Calculated properties

rhombohedral Pb₄SSeTe₂ (space group R-3m, #166) by PET-MAD-S 1.6 (machine-learned potential) -> cell volume (hexagonal axes) 757.7 Å³, number of formula units Z 3
ZrTe$_{2}$O$_{6}$ (space group P-3m1) by rev-vdW-DF2 -> conventional cell volume 153.3 Å³, number of atoms in the cell 9
Sc2Re2BC2 (space group P1) by SevenNet-0 (machine-learned potential) -> cell volume (14 atoms) 184.2 Å³
In$_{3}$Mg (space group Pm-3m) by MACE-MPA-0 (machine-learned potential) -> volume of the unit cell 100.5 Å³, number of atoms in the cell 4
Ag2Mo2O7 (space group P-1) by BLYP (remark: it relaxed far from the starting structure) -> conventional cell volume 347.8 Å³, number of atoms in the cell 22
full-Heusler Ru$_{2}$MnSb by OFR2 -> unit cell volume 235.3 Å³, number of atoms in the cell 16, volume per atom 14.71 Å³
ordered Cs$_{0.25}$Rb$_{0.25}$K$_{0.5}$Cl (space group P2/m) by SCAN+rVV10 -> cell volume (8 atoms) 272.0 Å³
Zr2MoAu (space group P4/mmm) by PET-OMAD-S (machine-learned potential) -> volume of the unit cell (Z = 1) 74.80 Å³, volume per atom 18.70 Å³
Bi$_{3}$Rh (space group Pnma) by DFT-r2SCAN -> unit cell volume (Z = 4) 411.8 Å³
Ni$_{7}$W (space group I4/mmm) by vdW-DF-C09 -> unit cell volume (16 atoms) 176.5 Å³
In$_{2}$Y$_{4}$O (space group I4/mmm) by DFT (LDA) -> conventional cell volume 329.4 Å³, number of atoms in the cell 14
MgNiO3 (space group R-3) by TM -> cell volume (hexagonal axes) 281.1 Å³, number of formula units Z 6
CdSiPAs (space group I2$_{1}$2$_{1}$2$_{1}$) by DFT (LDA) -> cell volume V 347.6 Å³, number of atoms in the cell 16
RhAuGeS$_{4}$ (space group Imma) by DFT-HSE06 -> volume of the conventional unit cell (28 atoms) 514.0 Å³, volume per atom 18.36 Å³
Sc2FeAl3 (space group R-3m) by DFT-r2SCAN -> conventional cell volume (hexagonal axes) 308.3 Å³, number of formula units Z 3
K$_{2}$P$_{3}$ (space group Fddd) by r2SCAN+rVV10 -> unit cell volume (80 atoms) 2242 Å³